Calculated properties

DFT-r2SCAN gives AuCs₂Sb [Cmcm, #63] a volume of the conventional unit cell (16 atoms) of 683.1 Å³ and a volume per atom of 42.69 Å³.
DFT-PBE predicts that wurtzite SiGe [P6₃mc, #186] has a volume of the conventional unit cell of 87.52 Å³, a number of formula units Z of 2 and a volume per atom of 21.88 Å³.